Calculated properties

Q: What does r2SCAN give for orthorhombic Sc₃GaS (space group #63)?
A: The volume is 20.1 Å³ per atom.

Task: estimate the r2SCAN result for Ba2Ag4O3 (space group P63/mmc).
Answer: volume 19.6 Å³ per atom